Calculated properties

ZrRhAu2 (space group P4/nmm, no. 129) was studied in r²SCAN, where its resistivity–mean free path product along the worst axis equals 12.7 ×10⁻¹⁶ Ω m².
Within r²SCAN, CaMgCu2 (space group Pnma, no. 62) is found to have a resistivity–mean free path product along the worst axis of 35.1 ×10⁻¹⁶ Ω m².
HfTiRh4Zn2 (space group P4/mmm) was studied in r²SCAN, where its resistivity–mean free path product along the worst axis equals 46.5 ×10⁻¹⁶ Ω m².
La5AlSn2 (space group I4/mcm, no. 140) was studied in r²SCAN, where its resistivity–mean free path product along the worst axis equals 50.4 ×10⁻¹⁶ Ω m² and its spin polarization of the current equals 26 %.
Cu6Ga2Al (space group C2/m) was studied in r²SCAN, where its resistivity–mean free path product along the worst axis equals 10.1 ×10⁻¹⁶ Ω m².
Sc3P2Se (space group P-3m1, no. 164) was studied in r²SCAN, where its resistivity–mean free path product along the worst axis equals 53.6 ×10⁻¹⁶ Ω m².
TiRhPtCu (space group Pmmm, no. 47) was studied in r²SCAN, where its resistivity–mean free path product along the worst axis equals 35.6 ×10⁻¹⁶ Ω m².
Within r²SCAN, BaAu4Ga4 (space group P42/nmc, no. 137) is found to have a resistivity–mean free path product along the worst axis of 22.6 ×10⁻¹⁶ Ω m².
Within r²SCAN, SrPdIn3 (space group Pnma, no. 62) is found to have a resistivity–mean free path product along the worst axis of 43.7 ×10⁻¹⁶ Ω m².
Ca2CoZnC (space group P4/mmm, no. 123) was studied in r²SCAN, where its resistivity–mean free path product along the worst axis equals 30.8 ×10⁻¹⁶ Ω m².
Within r²SCAN, YAu4Ga2Al (space group R-3m, no. 166) is found to have a resistivity–mean free path product along the worst axis of 17.7 ×10⁻¹⁶ Ω m².
Within r²SCAN, La4PtGa (space group P21/m, no. 11) is found to have a resistivity–mean free path product along the worst axis of 32.1 ×10⁻¹⁶ Ω m² and a spin polarization of the current of -2 %.